Computed values

At the DFT (r2SCAN) level, Nb₃VIr₄ (P2/m, no. 10) shows an electronic density of states at the Fermi level N(EF) of 0.71 per eV per atom.